At the SevenNet-l3i5 (machine-learned potential) level, ScAlO$_3$ (R3c) shows a cell volume V (hexagonal axes, 30 atoms) of 301.5 Å³.

According to r2SCAN meta-GGA, V$_2$O$_5$ (Fdd2) has a cell volume V (Z = 8) of 1018 Å³.

At the DFT (PBE) level, Ca$_3$NiGa$_3$Ge$_2$ (P-62m) shows a cell volume V (Z = 1) of 182.0 Å³ and a volume per atom of 20.22 Å³.

According to MACE-MPA-0 (machine-learned potential), SrS (P6$_3$/mmc) has a cell volume V (4 atoms) of 111.5 Å³.

According to rev-vdW-DF2, HfTiTe4 (C2/m) has a cell volume V of 338.4 Å³ and a number of formula units Z of 2.

According to r2SCAN meta-GGA, A15 Nb$_3$Ge (Pm-3n) has a cell volume V (Z = 2) of 136.3 Å³ and a volume per atom of 17.04 Å³.

According to r2SCAN meta-GGA, PbCdSn$_2$Te$_3$Se (Pmmm) has a cell volume V of 245.2 Å³ and a number of formula units Z of 1.

According to DFT (PBE), Sc$_2$CSe (P3m1) has a cell volume V (4 atoms) of 85.61 Å³.